DFT results

V2Re in P-3m1 by r2SCAN meta-GGA -> resistivity ρ at 300 K 6.2 uOhm cm
TaMo5 in P-3m1 by r2SCAN meta-GGA -> resistivity ρ at 300 K 5.0 uOhm cm
Sc3As2 in Pnma by r2SCAN meta-GGA -> resistivity ρ at 300 K 89.0 uOhm cm
Sr2PdPt2 in Immm by PBEsol with spin–orbit coupling -> resistivity ρ at 300 K 21.0 uOhm cm
VWMo2 in Fm-3m by PBEsol with spin–orbit coupling -> resistivity ρ at 300 K 4.6 uOhm cm
IrO2 (iridium oxide) in P4_2/mnm, -1% uniaxial strain along [110] by DFT (PBEsol) -> resistivity ρ at 300 K 7.8 uOhm cm [experiment: unstrained IrO2 (P42/mnm): resistivity 50 μΩ cm (300 K)]
NbTa2Mo in Fm-3m by r2SCAN meta-GGA -> resistivity ρ at 300 K 11.4 uOhm cm
Y2ZnSb4 in P-4m2 by DFT (PBEsol) -> resistivity ρ at 300 K 19.7 uOhm cm
LaAl3 (lanthanum trialuminide) in Pm-3m by r2SCAN meta-GGA -> resistivity ρ at 300 K 19.0 uOhm cm
Ta4AlC2As in P-6m2 by DFT (PBEsol) -> resistivity ρ at 300 K 18.7 uOhm cm